Computed values

Calculations on monoclinic AlGaSbP (Cm) with PBEsol yield a conventional cell volume of 583.0 Å³ and a number of formula units Z of 6.
Calculations on K2Te (Fm-3m) with PBEsol yield a unit cell volume (Z = 4) of 531.4 Å³ and a volume per atom of 44.28 Å³.
Calculations on orthorhombic WHfO4 (Cmmm) with r²SCAN+rVV10 yield a unit cell volume of 143.5 Å³, a number of formula units Z of 2 and a volume per atom of 11.96 Å³.
With LAK, we obtain for orthorhombic Mg3STe2 (Imm2) a cell volume (Z = 2) of 361.5 Å³.